DFT results

Q: What does DFT (PBEsol) give for InBP2 in P3m1?
A: The lowest Γ-point phonon frequency excluding acoustic modes (imaginary reported as negative) is 69.26 cm-1, the mean linear thermal expansivity at room temperature is 3.698 10⁻⁶/K, the in-plane (⊥ c) coefficient of linear thermal expansion at room temperature is 3.181 10⁻⁶/K, the linear thermal expansion coefficient parallel to the c axis at room temperature is 4.733 10⁻⁶/K, the Grüneisen constant γ at room temperature is 0.481 and the heat capacity at room temperature under constant pressure is 82.28 J/(mol K).

Task: estimate the DFT (PBEsol) result for Heusler ZrNi2In in Fm-3m.
Answer: lowest Γ-point phonon frequency excluding acoustic modes (imaginary reported as negative) 106.5 cm-1, mean linear thermal expansivity at room temperature 11.84 10⁻⁶/K, Grüneisen constant γ at room temperature 2.080, heat capacity at room temperature under constant pressure 99.80 J/(mol K) and entropy S at T = 298.15 K 146.76 J/(mol K)